## BiCuO$_2$ in P6$_3$/mmc, #194
r²SCAN results
bulk modulus: 109 GPa

## CuInBi in F$\bar{4}$3m, #216
r²SCAN results
bulk modulus: 65 GPa

## NaNbS$_6$ in Cc, #9
r2SCAN+rVV10 results
bulk modulus: 29 GPa

## LaNiN in P42/mmc
r²SCAN results
bulk modulus: 132 GPa

## Mg$_6$Ag$_5$Au in Cmmm, #65
r²SCAN results
bulk modulus: 74 GPa

## CuGeBiTe in R3m, #160
DFT-LDA results
bulk modulus: 56 GPa

## SrFeTeO$_6$ in P$\bar{3}$1c, #163
r2SCAN+U results
bulk modulus: 99 GPa

## TiMo$_5$Ge$_2$ in P$\bar{4}$m2, #115
r²SCAN results
bulk modulus: 234 GPa